First-principles data

Q: What does r2SCAN+rVV10 with HSE06 band edges give for substitutional Cr on the Cu site (CrCu) in Cu₂In₂Te₃S in C2, no. 5?
A: The charge-state transition level (+1/0) referenced to the VBM is 0.51 eV and the charge-state transition level (+1/0) under the CBM is 0.48 eV.

Q: What does HSE06 hybrid DFT give for substitutional Ge on the Te site (GeTe) in a-O₆₆.₆₇Te₃₃.₃₃ (mean over sites) (remark: this method failed its lab check; a learned potential made the glass; the carrier often lies away from the defect)?
A: The charge-state transition level (+1/0) referenced to the VBM is 0.64 eV, the charge-state transition level (+1/0) under the CBM is 3.28 eV, the charge-state transition level (0/-1) referenced to the VBM is 2.95 eV, the charge-state transition level (0/-1) under the CBM is 0.97 eV, the charge-state transition level (-1/-2) referenced to the VBM is 1.78 eV and the charge-state transition level (-1/-2) under the CBM is 2.14 eV.

Task: estimate the r2SCAN+rVV10 with HSE06 band edges result for a H interstitial defect (Hᵢ) in BiSb₃Se₆ in P2₁/m, no. 11.
Answer: charge-state transition level (+1/-1) referenced to the VBM 0.56 eV and charge-state transition level (+1/-1) under the CBM 0.27 eV

Task: estimate the HSE06 hybrid DFT result for substitutional Pb on the Tl site (PbTl) in Tl₂SiS₃ in P-1, no. 2 (site 2i at 0.31 0.26 0.61).
Answer: charge-state transition level (+1/0) referenced to the VBM 2.30 eV, charge-state transition level (+1/0) under the CBM 0.34 eV, charge-state transition level (0/-1) referenced to the VBM 2.36 eV and charge-state transition level (0/-1) under the CBM 0.28 eV

Q: What does PBE0 give for the C–Mg complex (CN–MgB) in h-boron nitride in P6₃/mmc, no. 194?
A: The charge-state transition level (+1/0) referenced to the VBM is 1.14 eV.

Task: estimate the HSE06 hybrid DFT result for substitutional Mg on the La site (MgLa) in CaFe2O4-type BaLa₂O₄ (site 4c at 0.07 0.25 0.89).
Answer: charge-state transition level (+1/-1) referenced to the VBM 0.96 eV and charge-state transition level (+1/-1) under the CBM 3.59 eV

Q: What does HSE06 hybrid DFT give for Se vacancy in Ag2Al2Se3S in C2 (site 2a at 0 0.71 0)?
A: The charge-state transition level (+2/0) referenced to the VBM is 0.97 eV, the charge-state transition level (+2/0) under the CBM is 1.53 eV, the charge-state transition level (0/-1) referenced to the VBM is 2.10 eV and the charge-state transition level (0/-1) under the CBM is 0.40 eV.

Q: What does HSE06 hybrid DFT give for a S self-interstitial (Sᵢ) in 2H-tin(IV) sulfide (remark: further charges may be stable)?
A: The charge-state transition level (+4/+2) referenced to the VBM is 0.82 eV, the charge-state transition level (+4/+2) under the CBM is 1.50 eV, the charge-state transition level (+2/0) referenced to the VBM is 1.14 eV and the charge-state transition level (+2/0) under the CBM is 1.18 eV.

Task: estimate the HSE06 hybrid DFT result for substitutional F on the O site (FO) in boron trioxide-II (site 4a at 0 0.25 0.93) (remark: further charges may be stable).
Answer: charge-state transition level (+1/-1) referenced to the VBM 5.92 eV and charge-state transition level (+1/-1) under the CBM 4.72 eV

Task: estimate the r2SCAN+rVV10 with HSE06 band edges result for an Ag vacancy (VAg) in AgZn₂InTe₄ in I-42m, no. 121.
Answer: charge-state transition level (0/-1) referenced to the VBM 0.05 eV and charge-state transition level (0/-1) under the CBM 1.48 eV

Task: estimate the r2SCAN with HSE06 band edges result for substitutional Li on the Hg site (LiHg) in wurtzite-stannite Cu₂HgSiS₄.
Answer: charge-state transition level (0/-1) referenced to the VBM 0.07 eV and charge-state transition level (0/-1) under the CBM 1.57 eV

Task: estimate the r2SCAN with HSE06 band edges result for a Ca self-interstitial (Caᵢ) in double perovskite tricalcium tungstate (remark: further charges may be stable).
Answer: charge-state transition level (+2/+1) referenced to the VBM 3.70 eV and charge-state transition level (+2/+1) under the CBM 0.98 eV

Task: estimate the HSE06 hybrid DFT result for electrons trapped by the film itself in amorphous Hf2Si2O5N2 (mean over sites) (remark: this method failed its lab check in oxides; a learned potential made the glass).
Answer: charge-state transition level (0/-1) referenced to the VBM 3.81 eV, charge-state transition level (0/-1) under the CBM 0.57 eV, charge-state transition level (-1/-2) referenced to the VBM 4.17 eV, charge-state transition level (-1/-2) under the CBM 0.21 eV, charge-state transition level (0/-2) referenced to the VBM 3.99 eV and charge-state transition level (0/-2) under the CBM 0.39 eV

Q: What does HSE06 hybrid DFT give for substitutional Al on the Zn site (AlZn) in zinc gallium selenide in P-42m, no. 111?
A: The charge-state transition level (+1/0) referenced to the VBM is 2.15 eV and the charge-state transition level (+1/0) under the CBM is 0.02 eV.

Q: What does HSE06 hybrid DFT give for substitutional Sm on the Cd site (SmCd) in AgCd₂AlO₄ in I-42m, no. 121 (remark: 4f levels left out)?
A: The charge-state transition level (+1/0) referenced to the VBM is 1.34 eV and the charge-state transition level (+1/0) under the CBM is 0.02 eV.

Task: estimate the r2SCAN with HSE06 band edges result for interstitial H in MgGeN2 in I-42d.
Answer: charge-state transition level (+1/-1) referenced to the VBM 3.11 eV and charge-state transition level (+1/-1) under the CBM 0.85 eV

Task: estimate the r2SCAN meta-GGA result for substitutional Zn on the Zr site (ZnZr) in a-O₆₆.₆₇Zr₃₃.₃₃ (mean over sites) (remark: the same calculation in HSE06 failed its lab check; a learned potential made the glass).
Answer: charge-state transition level (0/-1) referenced to the VBM 1.03 eV, charge-state transition level (-1/-2) referenced to the VBM 0.74 eV and charge-state transition level (0/-2) referenced to the VBM 0.89 eV

Task: estimate the r2SCAN with HSE06 band edges result for Ca on the Hf site (CaHf) in Ca₆HfO₈ in Fm-3m, no. 225 (remark: further charges may be stable).
Answer: charge-state transition level (-1/-2) referenced to the VBM 1.97 eV and charge-state transition level (-1/-2) under the CBM 3.88 eV

Q: What does r2SCAN with HSE06 band edges give for a H interstitial defect (Hᵢ) in lithium hexafluoroantimonate(V) in R-3, no. 148?
A: The charge-state transition level (+1/0) referenced to the VBM is 5.88 eV, the charge-state transition level (+1/0) under the CBM is 1.88 eV, the charge-state transition level (0/-1) referenced to the VBM is 6.33 eV and the charge-state transition level (0/-1) under the CBM is 1.43 eV.

Q: What does HSE06 hybrid DFT give for the In–S complex (InHf–SO) in baddeleyite-type hafnia (remark: In_Hf–S_O(+7) may not be converged; In_Hf–S_O(+5) can rearrange into a lower defect; In_Hf–S_O(+5) may not be converged; a level of In_Hf–S_O may be missing)?
A: The charge-state transition level (+7/+5) referenced to the VBM is 0.40 eV and the charge-state transition level (+7/+5) under the CBM is 5.29 eV.

Task: estimate the r2SCAN with HSE06 band edges result for a Sr self-interstitial (Srᵢ) in Ba₃Sr₄O₇ in Immm, no. 71 (remark: further charges may be stable).
Answer: charge-state transition level (+2/+1) referenced to the VBM 3.83 eV, charge-state transition level (+2/+1) under the CBM 0.02 eV, charge-state transition level (+1/0) referenced to the VBM 3.85 eV and charge-state transition level (+1/0) under the CBM 0.00 eV

Task: estimate the HSE06 hybrid DFT result for interstitial H in PtSnTe in Pca21.
Answer: charge-state transition level (+1/0) referenced to the VBM 0.17 eV and charge-state transition level (+1/0) under the CBM 0.00 eV

Q: What does HSE06 hybrid DFT give for substitutional Cr on the Cu site (CrCu) in Cu₂In₂SeS₃ in C2, no. 5?
A: The charge-state transition level (+1/0) referenced to the VBM is 0.83 eV and the charge-state transition level (+1/0) under the CBM is 0.26 eV.

Q: What does HSE06 hybrid DFT give for substitutional Mn on the Li site (MnLi) in beta-trilithium phosphate in Pmn2₁, no. 31?
A: The charge-state transition level (+2/+1) referenced to the VBM is 0.78 eV, the charge-state transition level (+2/+1) under the CBM is 7.23 eV, the charge-state transition level (+1/-1) referenced to the VBM is 6.20 eV, the charge-state transition level (+1/-1) under the CBM is 1.81 eV, the charge-state transition level (-1/-2) referenced to the VBM is 7.82 eV and the charge-state transition level (-1/-2) under the CBM is 0.19 eV.